{"compound": "BaSrAuZn", "space_group": "F-43m", "method": "r²SCAN", "distance to the convex hull [meV atom⁻¹]": 88, "cohesive energy of the solid [eV atom⁻¹]": 2.61, "DOS at the Fermi level [per eV per atom]": 0.88, "Sommerfeld constant without mass enhancement [mJ/(mol K²)]": 8.28, "mass density [g/cm³]": 6.62, "heat of formation with spin-orbit effects included [eV atom⁻¹]": -0.424}
{"compound": "CaLaAu4Zn2", "space_group": "P4/mmm", "method": "r²SCAN", "distance to the convex hull [meV atom⁻¹]": 141, "cohesive energy of the solid [eV atom⁻¹]": 3.38, "DOS at the Fermi level [per eV per atom]": 0.46, "Sommerfeld constant without mass enhancement [mJ/(mol K²)]": 8.80, "mass density [g/cm³]": 10.9, "heat of formation with spin-orbit effects included [eV atom⁻¹]": -0.543}